| crystal | space group | system | method | result |
|---|---|---|---|---|
| In7P3As3Sb | Imm2 | - | r2SCAN | longest distance from As to its first shell of neighbours 2.643 Å |
| In4GaAsSb4 | Imm2 | -1.6% biaxial strain in the (001) plane | r2SCAN | longest distance from As to its first shell of neighbours 2.676 Å; strain normal to the (001) plane 1.635 % |